First-principles data

TiRuTe (space group F-43m) by r2SCAN → powder d_eff 27.1 pm/V, largest second-harmonic generation d coefficient for all-parallel polarisations 37.1 pm/V, optical index n 4.147, Miller coefficient 0.006 pm/V
CaGe(PO4)2 (space group C2/c), electrons by HSE06 with spin–orbit coupling → thermoelectric power at room temperature and a carrier density of 1e+18 cm⁻³ -443 uV/K, thermoelectric power at room temperature and a carrier density of 1e+19 cm⁻³ -250 uV/K, thermoelectric power at room temperature and a carrier density of 1e+20 cm⁻³ -93 uV/K, thermoelectric power at room temperature and a carrier density of 1e+21 cm⁻³ -51 uV/K
lead calcium oxide (PbCaO2) (space group Pnma, no. 62), at a pressure of 8 GPa by optB88-vdW+U → calculated direct band gap 2.229 eV
gold indium sulfide (AuInS) (space group P21/c, no. 14), Tm at the In position, growth conditions most conducive to defect formation by r²SCAN with HSE06 band edges (remark: further charges may be stable) → formation energy in the 0 charge state with the Fermi level at the valence band maximum 2.20 eV
film of Ca5Si3 on SiGe(110) by r²SCAN with HSE06 band edges → electron Schottky barrier 0.743 eV, hole Schottky barrier 0.291 eV
GeLiSe (space group P-3m1, no. 164) by r²SCAN+rVV10 → cell volume per atom 22.1 Å³ per atom
Y2PdPtIn4 (space group Amm2) by r2SCAN → number of electrons in occupied 5s states per In atom 1.1, occupied In 5s band center relative to the Fermi level -6.11 eV, number of electrons in occupied 5p states per In atom 2.2, occupied In 5p band center relative to the Fermi level -2.92 eV
radium chromium tantalum oxide (Ra2CrTaO6) (space group Fm-3m, no. 225) by r²SCAN with spin–orbit coupling → magnetic anisotropy energy density -0.027 MJ/m³, E_MCA -0.023 meV per magnetic atom
chromium hafnium selenide (CrHf3Se8) (space group R-3m, no. 166), at T = 600 K by r²SCAN+rVV10 → frequency at 50% cumulative lattice thermal conductivity 28 cm⁻¹, frequency at 90% cumulative lattice thermal conductivity 71 cm⁻¹
zinc ultraphosphate (space group P-1, no. 2) by r2SCAN → modulus of rigidity (G) 33.3 GPa, Young's modulus 76.4 GPa, Poisson ratio (ν) 0.15, mass density 3.05 g/cm^3, bulk modulus B 35.5 GPa, A^U 0.24
intermetallic Ti6Ni7Al16 (space group Fm-3m, no. 225), Ge at the Al position (12-fold site), 1 in every 16 substituted by r2SCAN → density of states N(E) averaged over approximately EF ± 0.4 eV 0.375 states/eV per atom
MgInAs (space group R-3m) by r²SCAN+rVV10 → lightness (L*) 77, redness (a*) -3, CIELAB b* (+ yellow, − blue) 0.00, CIE 1976 a,b chroma 3
TiPt5Zn2 (space group I4/mmm) by r2SCAN → principal component of the electric field gradient at the titanium site -1.43 ×10²¹ V/m², asymmetry parameter of the electric field gradient at Ti 0.00, magnitude of the Ti quadrupole coupling constant 8.57 MHz, maximum titanium nuclear quadrupole resonance (NQR) frequency 1.84 MHz, principal component of the electric field gradient at the zinc site -2.12 ×10²¹ V/m², asymmetry parameter of the electric field gradient at Zn 0.00
C4H17N2O12P3Zn2 (space group Pc) by r²SCAN+rVV10 → bulk modulus B 38 GPa
Rb2Bi2(SeO3)3F2 (space group Cm), N on O's site, site 2a at 0.94 0 0.42, in the growth that favours it most by r²SCAN with HSE06 band edges → defect formation energy at mid-gap 3.21 eV
gold indium iodide (AuInI4) (space group I-4, no. 82) by r²SCAN+rVV10 → barycentre of the filled part of the I 5p band referenced to the valence band edge Ev -2.19 eV